Q: What does r2SCAN+rVV10 give for YMnB [#129]?
A: The Y 4d orbital occupancy per atom is 1.9, the EF-referenced center of mass of the occupied Y 4d partial DOS is -1.87 eV, the Mn 3d orbital occupancy per atom is 5.8, the EF-referenced center of mass of the occupied Mn 3d partial DOS is -2.21 eV, the B 2p orbital occupancy per atom is 2.7 and the EF-referenced center of mass of the occupied B 2p partial DOS is -2.69 eV.

Q: What does HSE06 give for Sm2PuN4 [Pbam] (remark: 4f levels left out)?
A: The calculated Eg^dir is 2.07 eV.

Q: What does MACE-MPA-0 (machine-learned potential) give for Si3Ge5 [R3m]?
A: The volume per atom is 22.2 Å³ per atom.

Task: estimate the r2SCAN result for Ti3TaN4 [#221].
Answer: ΔSC 3.7 meV, relative spread of SC gap values 39 %, London penetration depth λL 34 nm, superconducting coherence length 21 nm, Sommerfeld constant γ including the electron-phonon factor (1 + λ) 17 mJ/(K² mol of formula units) and Fermi-level density of states g(EF) summed over spin 0.42 per eV per atom

Task: estimate the r2SCAN+rVV10 result for Ca3Al3N5 [#2].
Answer: calculated electronic band gap 3.19 eV

Q: What does r2SCAN give for the (01-12) surface of CoNi [R-3m]?
A: The surface energy γ is 2.23 J m⁻².

Task: estimate the r2SCAN result for the (100) facet of Ti3As [#86] (terminated by Ti over As and Ti).
Answer: local moment on the titanium atoms nearest the surface 0.94 Bohr magnetons

Q: What does r2SCAN give for triclinic CuWO4 [#2] (at 300 K)?
A: The median mean free path of heat-carrying phonons is 38 nm, the median group velocity vg of the heat carriers is 2.5 km/s and the thermal-conductivity-weighted median phonon lifetime is 12 ps.